PET-OMat-S (machine-learned potential) run on intermetallic Mo3Au5 (Pmm2) finished: Voigt–Reuss–Hill shear modulus = 47.82 GPa, polycrystalline Young's modulus (Hill) = 129.8 GPa, ν (Hill average) = 0.357, polycrystalline P-wave velocity = 3.745 km/s, polycrystalline transverse sound velocity = 1.766 km/s, Debye characteristic temperature from elastic data = 229.1 K